{"compound": "Ba3ZrSn2O9", "space_group": "P-3m1", "system": "calculated at 300 K", "method": "r2SCAN meta-GGA", "lattice thermal conductivity [W/(m K)]": 7.4, "isotopically pure lattice thermal conductivity [W/(m K)]": 7.4, "lattice thermal conductivity in 100 nm grains [W/(m K)]": 5.2, "lattice thermal diffusivity [mm²/s]": 3.1, "isochoric heat capacity [MJ/(m³ K)]": 2.38, "heat capacity weighted anharmonic linewidth percent of frequency": 2.0}
{"compound": "SmOCl", "space_group": "P4/nmm", "method": "r2SCAN meta-GGA", "mean phonon frequency (Sm) [cm-1]": 137, "mean phonon frequency (O) [cm-1]": 432, "mean phonon frequency (Cl) [cm-1]": 164}
{"compound": "C17H13FO4S", "space_group": "P-1", "method": "r2SCAN+rVV10", "hole mass (at 4° from a) [m_e]": 4.0, "hole mass (at 10° from [111]) [m_e]": 7.2}
{"compound": "AgIrTeO6", "space_group": "P-31c", "method": "r2SCAN meta-GGA", "sizes of spin moments (with spin-orbit coupling, Ir) [μB]": 0.56}
{"compound": "Ba3Mg2In7", "space_group": "R-3m", "method": "r2SCAN meta-GGA", "nearest neighbours (Mg–In) [Å]": 3.01, "nearest neighbours (In–In) [Å]": 3.14, "nearest neighbours (Ba–In) [Å]": 3.69, "nearest neighbours (Ba–Mg) [Å]": 3.71}
{"compound": "SrAl2Te4", "space_group": "I422", "system": "calculated at 300 K", "method": "r2SCAN+rVV10", "cubic forces at classical thermal displacements percent of harmonic": 19, "four phonon percent of heat carrying phonons scattering": 13, "tunnelling percent of conductivity": 4}
{"compound": "Mn2Pt9Sn", "space_group": "P4/mmm", "method": "r2SCAN meta-GGA", "nearest neighbours (Mn–Pt) [Å]": 2.76, "nearest neighbours (Pt–Pt) [Å]": 2.76, "nearest neighbours (Pt–Sn) [Å]": 2.79}
{"compound": "Nb2Ni3Ge", "space_group": "P63/mmc", "method": "r2SCAN meta-GGA", "net magnetic moment [μB per atom]": 0.52}
{"compound": "Sn3Sb8", "space_group": "R-3m", "method": "r2SCAN+rVV10", "colour CIELAB (L*)": 93, "colour CIELAB (a*)": 0.00, "colour CIELAB (b*)": 0.00, "colour CIELAB (C*)": 1}
{"compound": "Ga4Al2P3As3", "space_group": "P-4m2", "system": "+3% axial strain in the [100] direction", "method": "DFT (PBEsol)", "remark": "without LO-TO splitting", "highest zone-center phonon frequency [cm⁻¹]": 420}
{"compound": "Ti3GaC2", "space_group": "P63/mmc", "method": "r2SCAN meta-GGA", "phonon energy below which half of the resistivity at 77 K lies [meV]": 12}
{"compound": "KCdB3O6", "space_group": "C2/c", "method": "r2SCAN meta-GGA", "shear modulus [GPa]": 12.2, "Young's modulus [GPa]": 33.5, "Poisson ratio": 0.38, "density [g/cm³]": 3.26, "hydrostatic bulk modulus [GPa]": 40.3, "universal anisotropy index": 5.3}